Simulation summary

When the Ge 3d level in hexagonal Ca2PtGe3 (calcium platinum germanide) (P6/mmm, #191) (reference: germanium, in space group 227) is calculated with r²SCAN, the E_B referred to the Fermi level is 28.70 eV, the ΔBE is -0.66 eV, the initial-state shift is -0.37 eV and the relaxation contribution to the binding energy shift is -0.29 eV.
When the Sn 3d5/2 core level of Sc3SnC (Pm-3m) is calculated with HSE, the E_B referred to the Fermi level is 482.40 eV.